DFT results

InSb₂Te₄, freestanding sheet, two monolayers in the same orientation, tellurium above tellurium; r2SCAN+D3(BJ); binding energy of the two layers 0.205 J/m²
NiO2, sheet, two layers, parallel, O over Ni; LDA; binding energy of the two layers 0.161 J/m²
BSe, sheet, two layers, parallel, Se over B; LDA; binding energy of the two layers 0.116 J/m²
PbAt₂, freestanding sheet, two stacked monolayers, same orientation, astatine above deeper-lying astatine; r2SCAN+rVV10; binding energy of the two layers 0.206 J/m²
Sb₂S₂Te, freestanding sheet, two monolayers in the same orientation, sulfur above sulfur; rev-vdW-DF2; binding energy of the two layers 0.172 J/m²